DFT results

RhReHf2 in Fm-3m, No. 225 by r²SCAN, with independent particles => film extinction coefficient at 193 nm 2.50, n (film, λ = 193 nm) 2.05, thickness giving an optical density (OD) of 3 at a wavelength of 193 nm 42 nm
Ga6La4O15 in Ima2, No. 46 by r²SCAN with the gap of HSE06, with independent particles => film extinction coefficient at 193 nm 0.29, n (film, λ = 193 nm) 2.42
PbCrO4B in Pnma, No. 62 by r²SCAN+U with the gap of HSE06, with independent particles => film extinction coefficient at 193 nm 0.87, n (film, λ = 193 nm) 2.72
ScY2Cs3Se3S3 in Cm, No. 8 by r²SCAN with the gap of HSE06, with independent particles => film extinction coefficient at 193 nm 1.21, n (film, λ = 193 nm) 2.37
Fe2CoTeSe2 in Pmmn, No. 59 by r²SCAN with the gap of HSE06, with independent particles => film extinction coefficient at 193 nm 1.18, n (film, λ = 193 nm) 2.18
Pr4Ni3Ga in Pmm2 by r²SCAN, with independent particles => film extinction coefficient at 193 nm 1.78, n (film, λ = 193 nm) 1.03, thickness giving an optical density (OD) of 3 at a wavelength of 193 nm 63 nm
Tl2Mg4Ac in P42/mnm, No. 136 by r²SCAN, with independent particles => film extinction coefficient at 193 nm 1.70, n (film, λ = 193 nm) 0.44
In2IrSr in Cmcm, No. 63 by r²SCAN, with independent particles => film extinction coefficient at 193 nm 1.69, n (film, λ = 193 nm) 1.37